Computed values

[DFT (r2SCAN)] intermetallic Zr2PdAl3 (P63/mmc, hexagonal): interband contribution to ε2 at 3 eV = 11, interband contribution to ε2 at 5 eV = 10
[DFT (r2SCAN)] intermetallic MgAg2Ga3 (Cmmm, orthorhombic) (remark: elastically unstable): elastic constant C44 = 29.4 GPa, elastic constant C55 = -12.7 GPa, elastic constant C66 = 15.2 GPa
[r2SCAN+rVV10 with HSE06 band edges] 1L-CH/1L-WTe2: conduction-band edge of CH above that of WTe2 = 2.49 eV
[r2SCAN+rVV10] LiGa(110) (Fd-3m) grown on HfO2(100) (P42/nmc) (remark: this method failed a lab check: work of separation): work of separation = 1.48 J/m^2
[r2SCAN+U] MnGa2MoO6 (C2/c): elastic constant C11 = 250 GPa, elastic constant C12 = 131 GPa, elastic constant C13 = 125 GPa, elastic constant C22 = 230 GPa, elastic constant C23 = 126 GPa, elastic constant C33 = 284 GPa
[r2SCAN+U+rVV10] Cr3SeBr7 (P3m1, trigonal): shortest Cr–Se bond length = 2.48 angstrom, shortest Cr–Br bond length = 2.52 angstrom
[r2SCAN and r2SCAN+rVV10] PdPS (Pbcn): static dielectric constant ε0 = 13.4
[DFT (r2SCAN)] intermetallic YZr3Ru4 (R-3m, rhombohedral): ωp = 5.03 eV, Fermi-surface rms average of vF = 8.06 ×10⁵ m/s, product of electrical resistivity ρ and carrier mean free path λ = 16.4 ×10⁻¹⁶ Ω m², smallest principal plasma frequency = 5.02 eV, maximum plasma energy ħω_p = 5.04 eV, ρ × λ (best axis) = 16.4 ×10⁻¹⁶ Ω m²
[r2SCAN with HSE06 band edges] Li2HfO3 (C2/c), Nd on Li's site, site 4e at 0 0.24 0.25, in the growth that favours it most: midgap formation energy = -0.78 eV
[r2SCAN+U] HfW4O12 (I4/mmm): calculated smallest direct gap = 0.58 eV
[r2SCAN + spin-orbit coupling] NaClO4·2H2O (P-1, triclinic), electrons in the conduction band: Seebeck coefficient (1e+18 cm⁻³ doping, 300 K) = -424 μV K⁻¹, Seebeck coefficient (1e+19 cm⁻³ doping, 300 K) = -232 μV K⁻¹, Seebeck coefficient (1e+20 cm⁻³ doping, 300 K) = -79 μV K⁻¹
[DFT (r2SCAN)] silver platinum fluoride (Ag6PtF12) (R-3, rhombohedral) (remark: metallic, and in good metals electrons carry most of the heat): bulk/shear modulus ratio = 6.05, speed of sound (longitudinal) = 3.51 km/s, shear wave velocity = 1.29 km/s, average sound velocity = 1.46 km/s, Debye temperature = 177 K, amorphous limit of the lattice thermal conductivity = 0.56 W m-1 K-1
[HSE06 with r2SCAN's spin-orbit shift] 1L-PtS2/1L-GaS: calculated Eg(GaS) = 3.30 eV, calculated Eg(PtS2) = 2.62 eV
[DFT (r2SCAN)] barium indium silicide (Ba3In2Si2) (Immm, orthorhombic) (remark: metallic, and in good metals electrons carry most of the heat): bulk/shear modulus ratio = 1.62, speed of sound (longitudinal) = 3.66 km/s, shear wave velocity = 2.13 km/s, average sound velocity = 2.36 km/s, Debye temperature = 217 K, amorphous limit of the lattice thermal conductivity = 0.42 W m-1 K-1
[r2SCAN+SOC] TlSe-type InTe, ε_biax = -0.8% in the (100) plane: energy relative to the unstrained structure = 0.648 meV atom⁻¹, mean biaxial stress (tension positive) = -0.395 GPa
[r2SCAN+rVV10] C13H14N4S (Pc, monoclinic): electron effective mass me* at 17° from c = 13 mₑ, b-axis electron effective mass = 17 mₑ, electron effective mass at 17° from the normal to the bc plane = 26 mₑ
[r2SCAN+rVV10] amorphous Ge8In5Se87 (remark: a learned potential made the glass; this method failed its lab check; its conductivities tend to be low): κAF(600 K) = 0.136 W m-1 K-1
[DFT (r2SCAN)] iridium palladium boride (IrPdB) (Fdd2, orthorhombic), 193Ir Mössbauer effect: Ir isomer shift relative to Ir metal = -0.03 mm/s
[DFT (r2SCAN)] LaScMgGe2 (I-4m2): ωp = 2.71 eV, Fermi-surface rms average of vF = 4.78 ×10⁵ m/s, product of electrical resistivity ρ and carrier mean free path λ = 33.3 ×10⁻¹⁶ Ω m², smallest principal plasma frequency = 2.28 eV, maximum plasma energy ħω_p = 3.42 eV, ρ × λ (best axis) = 22.3 ×10⁻¹⁶ Ω m²
[DFT (r2SCAN)] calcium ruthenium nitride (CaRuN3) (P2/m, monoclinic): volume = 12.7 Å³ per atom
[r2SCAN+D3(BJ)] zirconium tin sulfide (ZrSnS4) (P2/m, monoclinic) (remark: doubtful: the gap is so narrow that the bands may be inverted): hole eff. mass (directional harmonic avg.) = 0.647 mₑ
[PET-OMAD-S+D3(BJ) (machine-learned potential)] Sr2SI2 (P-3m1, trigonal) (remark: without LO-TO splitting): highest optical phonon frequency at Γ = 223 cm-1
[DFT (r2SCAN)] sodium europium fluoride (Na3EuF7) (Cm, monoclinic): average Bader volume per Na atom = 8.5 Å³, average Bader volume per Eu atom = 13.7 Å³, average Bader volume per F atom = 16.4 Å³
[Stillinger-Weber (force field)] ordered Cd0.25Zn0.75Se (P-4m2, tetragonal), ε_biax = +1.5% in the (110) plane: energy relative to the unstrained structure = 3.060 meV atom⁻¹, mean biaxial stress (tension positive) = 1.372 GPa